First-principles data

r2SCAN gives SrLaRu2O6 [Pmn21] a La 5d electron count per atom (filled states) of 1.2, a La 5d-band center vs. EF (occupied states) of -5.00 eV, a La 4f electron count per atom (filled states) of 0.2, a La 4f-band center vs. EF (occupied states) of -3.62 eV, a Ru 4d electron count per atom (filled states) of 6.1 and a Ru 4d-band center vs. EF (occupied states) of -3.52 eV.
r²SCAN+rVV10 predicts that Cu2CdSnS4 (001)/InN (10-10) has a W_sep of 1.07 J/m2, a smallest cross-interface atomic separation of 1.91 angstrom and an interfacial dipole shift of 0.0288 eV.
r2SCAN gives Mo3Al4B2 [Cmmm] (remark: the magnetic order is undecided) a magnetic moment of 0.06 μB/atom.
r2SCAN gives Lu3ZrO [Pm-3m] (remark: without LO-TO splitting) a highest optical phonon frequency at Γ of 321 cm⁻¹.
r²SCAN+rVV10 gives the (100) facet of Sc5Sb4Te [I4/m] (a half-occupied layer of ScTe termination above ScSb) a mean in-plane tensile surface stress of 0.9 N/m.
r2SCAN gives ScPt2Ga2 [P21/m] an ε2^inter(0.5 eV) of 45, an ε2^inter(0.75 eV) of 32, an ε2^inter(1 eV) of 28, an ε2^inter(1.25 eV) of 21, an ε2^inter(1.5 eV) of 19 and an ε2^inter(2 eV) of 16.
HSE06 gives the (01-120) surface of ZnIn4P4S [R3m] (ending in ZnIn4P4S over ZnIn4P4S, from the bulk band edges) a surface IP of 5.36 eV.
r2SCAN gives KLi2VO4 [I-42m] a m*_DOS (electrons) of 4.9 m₀, a Nc at 300 K of 2.7e+20 cm^-3, an energy separation to the next conduction band of 0.15 eV, an effective mass of a hole (m*h) of 4.4 m₀, an effective hole mass for density of states calculations of 9.6 m₀ and an effective density of states in the valence band at 300 K of 7.5e+20 cm^-3.
PBEsol gives Sn2Te2Se [Cmc21] (-0.75% uniaxial strain along [100]) a unit cell dimension a of 4.114 angstrom, a lattice constant b of 23.68 angstrom, a cell length c of 5.956 angstrom, a mass per unit volume of 6.544 g/cm^3, a mean nearest-neighbour (NN) spacing of 2.912 angstrom and a minimum first-shell coordination distance d_min of Se of 2.792 angstrom.
r²SCAN+U predicts that CsCrV2O7 [P2/c] has a per-axis rms displacement of Cs atoms from equilibrium at 0 K of 0.045 angstrom, a per-axis rms displacement of Cr atoms from equilibrium at 0 K of 0.037 angstrom, a per-axis rms displacement of V atoms from equilibrium at 0 K of 0.039 angstrom and a per-axis rms displacement of O atoms from equilibrium at 0 K of 0.057 angstrom.
r2SCAN gives Pb4MnSb6S14 [P21/c] a C46 of -0.4 GPa.
r²SCAN+rVV10 gives Ca2As [I4/mmm] a per-axis rms displacement of Ca atoms from equilibrium at 0 K of 0.056 angstrom and a per-axis rms displacement of As atoms from equilibrium at 0 K of 0.045 angstrom.
r²SCAN+rVV10 with HSE06 band edges predicts that the AlOCl/In2Se3-oct vdW heterojunction (remark: this method failed a lab check: barrier for holes) has a valence band offset of In2Se3-oct with respect to AlOCl of 1.98 eV.
r2SCAN predicts that MgPt7Ge2Bi2 [I4/mmm] has a volume-normalized absorption cross section of a small nanosphere in water (400–700 nm) of 14 μm²/μm³ and a volume-normalized absorption cross section of a small nanosphere in water (700–1350 nm) of 4.1 μm²/μm³.
r2SCAN predicts that Rh8AuB5 [C2/m] has an ε2^inter(0.5 eV) of 80, an ε2^inter(0.75 eV) of 42, an ε2^inter(1 eV) of 31, an ε2^inter(1.25 eV) of 26, an ε2^inter(1.5 eV) of 22 and an ε2^inter(2 eV) of 15.
r2SCAN gives okayamalite (Ca2SiB2O7) a per-axis rms displacement of Ca atoms from equilibrium at 298 K of 0.070 angstrom, a per-axis rms displacement of Si atoms from equilibrium at 298 K of 0.056 angstrom, a per-axis rms displacement of B atoms from equilibrium at 298 K of 0.065 angstrom and a per-axis rms displacement of O atoms from equilibrium at 298 K of 0.070 angstrom.
r2SCAN gives La5Ga2Sn5 [C2/m] an unscreened Drude plasma frequency ħω_p of 2.22 eV, a smallest principal value of unscreened ħω_p of 2.02 eV, a position of the lowest plasmon resonance of 12.96 eV, a solar absorptance of an opaque sample of 47 %, a visible transmittance T_vis at a film thickness of 10 nm of 26 % and a spectral width of the hyperbolic regime of 0.00 eV.
r²SCAN+U predicts that FeSnF4 [P-1] has a magnetic moment of 0.00 μB/atom.
r2SCAN gives VMnFe14 [Cmmm] a saturation magnetisation μ_0M_s of 2.26 T and a spin polarization ratio at the Fermi level of -53 %.
HSE06 predicts that CdBe5Te6 [P31m] has a computed smallest direct gap of 3.12 eV and a mass per unit volume of 5.29 g/cm^3.
r²SCAN+rVV10 predicts that C7H6MnN4O2 [P21/c] has a m*_DOS (electrons) of 3.5 m₀, a Nc at 300 K of 1.6e+20 cm^-3, an energy difference from the first conduction band to the next with the same spin of 0.06 eV, an effective mass of a hole (m*h) of 3.3 m₀, an effective hole mass for density of states calculations of 4.4 m₀ and an effective density of states in the valence band at 300 K of 2.3e+20 cm^-3.
PBEsol + spin-orbit coupling gives SrGaSn [P63/mmc] a room-temperature resistivity of 56.0 μΩ cm.
r2SCAN gives K3RuO4F [I4/mcm] a Néel point of 8.9 K, a mean-field ordering temperature of 13 K, a ΘCW of -13 K, a width of the magnon spectrum of 3.5 meV, a maximum spin wave speed c_max of 2.3 km/s and a lowest magnon velocity of 1.2 km/s.
HSE06 gives the (010) surface of Cd3Zn2TeSe4 [Imm2] (ending in CdTe over CdSe, from the bulk band edges) a surface electron affinity (EA) of 4.20 eV.
r2SCAN predicts that the 119Sn Mössbauer spectrum of Ti4Sn2N [I4/mmm] has a chemical isomer shift of tin relative to SnO2 or CaSnO3 of 1.75 mm/s, a quadrupole splitting ΔEQ of Sn of 0.15 mm/s, an electric field gradient Vzz at Sn of -1.85 ×10²¹ V/m² and an EFG asymmetry parameter η at the Sn site of 0.00.
r2SCAN gives La2Ni6Al [P-3m1] a volume per atom of 15.7 Å³/atom.
r²SCAN+rVV10 with HSE06 band edges predicts that Te on the Cd site in MgCdTe2 [P3m1] has a transition level ε(2+/+) measured from the VBM of 0.25 eV, a transition level ε(2+/+) measured down from the CBM of 1.97 eV, a transition level ε(+/0) measured from the VBM of 0.64 eV, a transition level ε(+/0) measured down from the CBM of 1.58 eV, a transition level ε(0/-) measured from the VBM of 1.58 eV and a transition level ε(0/-) measured down from the CBM of 0.64 eV.
r²SCAN + spin-orbit coupling gives Fr2KInF6 [Fm-3m] a r2SCAN Eg w/ SOC of 6.20 eV.
r2SCAN gives YbCuW2O8 [P2/c] a mass per unit volume of 8.36 g/cm^3.
vdW-DF3-opt1 gives TeAsI [C2/m] a formation energy from the elements of -0.28 eV per atom.
r²SCAN+U predicts that Ba2CrNbO6 [Fm-3m] has a volume per atom of 13.1 Å³/atom.
r²SCAN+U predicts that CrV(PO4)2F2 [P-1] (at 600 K) has a 50% thermal conductivity accumulation frequency at 100 nm grain size of 98 cm⁻¹ and a 90% thermal conductivity accumulation frequency at 100 nm grain size of 384 cm⁻¹.